tetragonal Pt2BiO4 [I41/a, tetragonal] by DFT (r2SCAN) -> cell volume V (28 atoms) 357.0 Å³, volume per atom 12.75 Å³
triclinic Cu2Mn3CrP6O24 [P1, triclinic] by r²SCAN+U -> cell volume V 418.7 Å³, number of atoms in the cell 36
Na2Te [P63/mmc] by PET-OMat-S (machine-learned potential) -> cell volume V 170.6 Å³, number of formula units Z 2, volume per atom 28.43 Å³
Y7Mn8VTe8O48 [P-1] by r²SCAN+U -> cell volume V (72 atoms) 881.3 Å³
tetragonal AlPtRuNb [I-4m2, tetragonal] by r²SCAN-L -> cell volume V 122.2 Å³, number of atoms in the cell 8
diamond cubic tin by MACE-MPA-0 (machine-learned potential) -> cell volume V (8 atoms) 286.4 Å³
tetragonal ordered ZrSiTe0.5Se0.25S0.25 [I4mm, tetragonal] by r²SCAN+rVV10 -> cell volume V 480.8 Å³, number of atoms in the cell 24
C49 titanium disilicide [Cmcm, orthorhombic] by DFT (PBEsol) -> cell volume V 167.1 Å³, number of atoms in the cell 12
Au3In [Pmmn] by PET-MAD-S 1.6 (machine-learned potential) -> cell volume V 149.2 Å³, number of atoms in the cell 8
tetragonal TiSr2N2I2 [I4/mmm, tetragonal] by DFT (PBE) -> cell volume V (14 atoms) 358.1 Å³
trigonal Nb2SrBa3O9 [P-3m1, trigonal] by DFT (PBEsol) -> cell volume V 232.3 Å³, number of atoms in the cell 15, volume per atom 15.49 Å³
BaLaNaS3 [Cmcm] by hybrid DFT (HSE06) -> cell volume V 657.7 Å³, number of formula units Z 4